{"compound": "AlPdCu₅La₂", "space_group": "#8", "method": "r²SCAN", "remark": "doubtful: the cell and its end members may not have kept one structure", "mixing enthalpy with respect to P-3m1 La₂Pd₆Al and P-3m1 La₂Cu₆Al [meV atom⁻¹]": 10.00}